Calculated properties

Sr2PdCu [R3m, no. 160]
functional: vdW-DF-cx
unit cell volume (hexagonal axes, 12 atoms): 373.6 Å³

Sc3InN4 [C2/m]
functional: DFT (PBEsol)
unit cell volume (16 atoms): 183.8 Å³
volume per atom: 11.49 Å³

FeCo3 [Pmmn, no. 59]
functional: SevenNet-l3i5 (machine-learned potential)
unit-cell volume: 170.6 Å³
number of atoms in the cell: 16

Na2LiH2At [I4/mmm, no. 139]
functional: PET-MAD-S 1.6 (machine-learned potential)
unit-cell volume: 226.3 Å³
number of atoms in the cell: 12